r2SCAN meta-GGA run on tetragonal Ba4Ag2Zn (I4/mmm, No. 139) finished: mean Ba Bader volume = 35.3 Å^3, mean Ag Bader volume = 43.3 Å^3, mean Zn Bader volume = 42.6 Å^3
r2SCAN+rVV10 run on orthorhombic ScSeBr (Pmmn, No. 59) finished: mean Sc Bader volume = 10.5 Å^3, mean Se Bader volume = 32.8 Å^3, mean Br Bader volume = 36.7 Å^3
r2SCAN+U run on tetragonal dicalcium manganate (I4/mmm, No. 139) finished: mean Ca Bader volume = 11.5 Å^3, mean Mn Bader volume = 6.2 Å^3, mean O Bader volume = 12.8 Å^3
r2SCAN+rVV10 run on LiScUSe4 (Imma) finished: mean Li Bader volume = 4.2 Å^3, mean Sc Bader volume = 10.8 Å^3, mean U Bader volume = 20.8 Å^3, mean Se Bader volume = 37.1 Å^3
r2SCAN meta-GGA run on tetragonal CrPt12In3 (P4/mmm, No. 123) finished: mean Cr Bader volume = 9.4 Å^3, mean Pt Bader volume = 17.1 Å^3, mean In Bader volume = 12.8 Å^3
r2SCAN meta-GGA run on Y2GeSi (Pmc21) finished: mean Y Bader volume = 17.0 Å^3, mean Ge Bader volume = 27.6 Å^3, mean Si Bader volume = 27.1 Å^3
r2SCAN meta-GGA run on hexagonal Sr2Mg6Sn3 (P-62m, No. 189) finished: mean Sr Bader volume = 22.5 Å^3, mean Mg Bader volume = 11.6 Å^3, mean Sn Bader volume = 60.2 Å^3
r2SCAN+rVV10 run on cubic Cs4CaGe3Br12 (Im-3m, No. 229) finished: mean Cs Bader volume = 39.8 Å^3, mean Ca Bader volume = 13.1 Å^3, mean Ge Bader volume = 16.9 Å^3, mean Br Bader volume = 38.3 Å^3
r2SCAN meta-GGA run on orthorhombic Ni2PtP (Cmcm, No. 63) finished: mean Ni Bader volume = 9.7 Å^3, mean Pt Bader volume = 16.8 Å^3, mean P Bader volume = 11.3 Å^3
r2SCAN meta-GGA run on cubic RuCuZnGa (F-43m, No. 216) finished: mean Ru Bader volume = 17.2 Å^3, mean Cu Bader volume = 11.9 Å^3, mean Zn Bader volume = 11.1 Å^3, mean Ga Bader volume = 12.1 Å^3
r2SCAN meta-GGA run on trigonal Ba3CaRu2O9 (P-3m1, No. 164) finished: mean Ba Bader volume = 22.0 Å^3, mean Ca Bader volume = 10.5 Å^3, mean Ru Bader volume = 9.7 Å^3, mean O Bader volume = 12.6 Å^3
r2SCAN meta-GGA run on Ca6Ir2Ag (Immm) finished: mean Ca Bader volume = 18.0 Å^3, mean Ir Bader volume = 45.7 Å^3, mean Ag Bader volume = 49.6 Å^3
r2SCAN meta-GGA run on hexagonal LaPdAuSn (P6_3mc, No. 186) finished: mean La Bader volume = 21.4 Å^3, mean Pd Bader volume = 21.4 Å^3, mean Au Bader volume = 25.2 Å^3, mean Sn Bader volume = 24.2 Å^3
r2SCAN meta-GGA run on monoclinic MgPt6B3 (Cm, No. 8) finished: mean Mg Bader volume = 5.6 Å^3, mean Pt Bader volume = 18.7 Å^3, mean B Bader volume = 6.3 Å^3
r2SCAN+U run on trigonal KMnNpO6 (P312, No. 149) finished: mean K Bader volume = 20.7 Å^3, mean Mn Bader volume = 6.8 Å^3, mean Np Bader volume = 13.6 Å^3, mean O Bader volume = 15.8 Å^3
r2SCAN meta-GGA run on Pd12CuIn3 (P4/mmm) finished: mean Pd Bader volume = 16.1 Å^3, mean Cu Bader volume = 11.4 Å^3, mean In Bader volume = 14.5 Å^3
r2SCAN meta-GGA run on tetragonal Ce3Si6N11 (P4bm, No. 100) finished: mean Ce Bader volume = 18.2 Å^3, mean Si Bader volume = 3.2 Å^3, mean N Bader volume = 16.0 Å^3
r2SCAN+rVV10 run on tetragonal SrGaBi2 (P4/nmm, No. 129) finished: mean Sr Bader volume = 20.7 Å^3, mean Ga Bader volume = 22.3 Å^3, mean Bi Bader volume = 39.1 Å^3
r2SCAN meta-GGA run on Y2Pd3Ga4Al (P-4m2) finished: mean Y Bader volume = 16.1 Å^3, mean Pd Bader volume = 22.7 Å^3, mean Ga Bader volume = 18.1 Å^3, mean Al Bader volume = 10.9 Å^3
r2SCAN meta-GGA run on hexagonal VRuB (P-62m, No. 189) finished: mean V Bader volume = 8.7 Å^3, mean Ru Bader volume = 14.5 Å^3, mean B Bader volume = 9.1 Å^3
r2SCAN meta-GGA run on monoclinic Hf2Pd2Zn3 (C2/m, No. 12) finished: mean Hf Bader volume = 14.9 Å^3, mean Pd Bader volume = 20.8 Å^3, mean Zn Bader volume = 14.6 Å^3
r2SCAN meta-GGA run on La2Zn4In3Al (P-4m2) finished: mean La Bader volume = 24.5 Å^3, mean Zn Bader volume = 19.8 Å^3, mean In Bader volume = 25.0 Å^3, mean Al Bader volume = 18.1 Å^3
r2SCAN meta-GGA run on orthorhombic La2RhN3 (Immm, No. 71) finished: mean La Bader volume = 18.6 Å^3, mean Rh Bader volume = 16.2 Å^3, mean N Bader volume = 13.1 Å^3
r2SCAN meta-GGA run on CaAl5 (P6/mmm) finished: mean Ca Bader volume = 14.9 Å^3, mean Al Bader volume = 20.6 Å^3
r2SCAN+rVV10 run on Fr4Br3Cl (Pm-3m) finished: mean Fr Bader volume = 46.1 Å^3, mean Br Bader volume = 47.4 Å^3, mean Cl Bader volume = 42.9 Å^3
r2SCAN meta-GGA run on La4GaSiN (Cmcm) finished: mean La Bader volume = 25.2 Å^3, mean Ga Bader volume = 39.8 Å^3, mean Si Bader volume = 40.1 Å^3, mean N Bader volume = 15.0 Å^3
r2SCAN meta-GGA run on Nd4Rh4Ge3 (C2/c) finished: mean Nd Bader volume = 19.8 Å^3, mean Rh Bader volume = 21.9 Å^3, mean Ge Bader volume = 19.8 Å^3
r2SCAN meta-GGA run on tetragonal SrLaRhO4 (I4mm, No. 107) finished: mean Sr Bader volume = 16.5 Å^3, mean La Bader volume = 18.4 Å^3, mean Rh Bader volume = 11.1 Å^3, mean O Bader volume = 12.8 Å^3
r2SCAN meta-GGA run on orthorhombic CeBeH5 (Imm2, No. 44) finished: mean Ce Bader volume = 18.2 Å^3, mean Be Bader volume = 1.9 Å^3, mean H Bader volume = 7.4 Å^3
r2SCAN meta-GGA run on tetragonal Rh2PdGa2 (P4/mbm, No. 127) finished: mean Rh Bader volume = 16.4 Å^3, mean Pd Bader volume = 16.9 Å^3, mean Ga Bader volume = 11.0 Å^3
r2SCAN meta-GGA run on tetragonal Sr2MgZn3Si4 (P-4m2, No. 115) finished: mean Sr Bader volume = 18.5 Å^3, mean Mg Bader volume = 6.3 Å^3, mean Zn Bader volume = 17.1 Å^3, mean Si Bader volume = 26.0 Å^3
r2SCAN meta-GGA run on Y2Pd3CuSi4 (P-4m2) finished: mean Y Bader volume = 15.2 Å^3, mean Pd Bader volume = 20.8 Å^3, mean Cu Bader volume = 14.3 Å^3, mean Si Bader volume = 15.2 Å^3